[r2SCAN] cubic InTa4Se8 (space group F-43m): enthalpy of formation = -0.87 eV atom⁻¹